PdTbAs in Pnma / DFT (r2SCAN) / elastic tensor component C44: 59.6 GPa / elastic tensor component C55: 48.2 GPa / elastic tensor component C66: 66.0 GPa
K3TeO3F3 in R3 / DFT (r2SCAN) / elastic tensor component C11: 68.4 GPa / elastic tensor component C12: 33.5 GPa / elastic tensor component C13: 26.1 GPa / elastic tensor component C33: 40.6 GPa / elastic tensor component C44: 20.5 GPa / elastic tensor component C14: -3.5 GPa
monoclinic NiLuO3 / r²SCAN+U / elastic tensor component C11: 300 GPa / elastic tensor component C12: 158 GPa / elastic tensor component C13: 128 GPa / elastic tensor component C22: 323 GPa / elastic tensor component C23: 152 GPa / elastic tensor component C33: 316 GPa
TiNi2Cu2 in Immm / DFT (r2SCAN) / elastic tensor component C44: 90.5 GPa / elastic tensor component C55: 81.2 GPa / elastic tensor component C66: 121 GPa
Y6Te2S in C2/m / r²SCAN+rVV10 / elastic tensor component C44: 52.9 GPa / elastic tensor component C55: 25.2 GPa / elastic tensor component C66: 57.5 GPa / elastic tensor component C15: -7.2 GPa / elastic tensor component C25: -6.1 GPa / elastic tensor component C35: 10.4 GPa
Sn2Cu4Ca in I4/mcm / DFT (r2SCAN) / elastic tensor component C11: 126 GPa / elastic tensor component C12: 68.3 GPa / elastic tensor component C13: 54.6 GPa / elastic tensor component C33: 218 GPa / elastic tensor component C44: 40.3 GPa / elastic tensor component C66: 12.4 GPa
Zr3CuAl3Ge2 in P-62m / DFT (r2SCAN) / elastic tensor component C11: 210 GPa / elastic tensor component C12: 96.4 GPa / elastic tensor component C13: 83.7 GPa / elastic tensor component C33: 217 GPa / elastic tensor component C44: 100 GPa
AlMnTi in Amm2 / DFT (r2SCAN) / elastic tensor component C44: 96.5 GPa / elastic tensor component C55: 69.1 GPa / elastic tensor component C66: 71.8 GPa
LaZrNi10 in Pmmm / DFT (r2SCAN) / elastic tensor component C11: 316 GPa / elastic tensor component C12: 109 GPa / elastic tensor component C13: 99.8 GPa / elastic tensor component C22: 261 GPa / elastic tensor component C23: 131 GPa / elastic tensor component C33: 254 GPa
Sr2PtGa3 in P-6m2 / DFT (r2SCAN) / elastic tensor component C11: 113 GPa / elastic tensor component C12: 53.0 GPa / elastic tensor component C13: 34.5 GPa / elastic tensor component C33: 61.7 GPa / elastic tensor component C44: 25.9 GPa
Sr4Pd3Au in Pmm2 / DFT (r2SCAN) / elastic tensor component C44: 27.0 GPa / elastic tensor component C55: 19.9 GPa / elastic tensor component C66: 26.3 GPa
C28H16Cu2F8N2O10 in P-1 / r²SCAN+rVV10 / elastic tensor component C44: 21.7 GPa / elastic tensor component C55: 7.2 GPa / elastic tensor component C66: 7.3 GPa / elastic tensor component C14: -5.7 GPa / elastic tensor component C15: 3.3 GPa / elastic tensor component C16: 0.0 GPa
CoSr2N in P4/mmm / r²SCAN+rVV10 / elastic tensor component C11: 105 GPa / elastic tensor component C12: 27.1 GPa / elastic tensor component C13: 5.5 GPa / elastic tensor component C33: 235 GPa / elastic tensor component C44: 10.4 GPa / elastic tensor component C66: 24.5 GPa
Pr2CuO4 in Cmce / DFT (r2SCAN) / elastic tensor component C11: 250 GPa / elastic tensor component C12: 102 GPa / elastic tensor component C13: 104 GPa / elastic tensor component C22: 276 GPa / elastic tensor component C23: 105 GPa / elastic tensor component C33: 163 GPa
GdOs2CP in Cmcm / DFT (r2SCAN) / elastic tensor component C44: 56.0 GPa / elastic tensor component C55: 75.9 GPa / elastic tensor component C66: 77.3 GPa
C12H10Cl2N2O4Pd in P-1 / r²SCAN+rVV10 / elastic tensor component C45: -13.6 GPa / elastic tensor component C46: -10.8 GPa / elastic tensor component C56: 1.7 GPa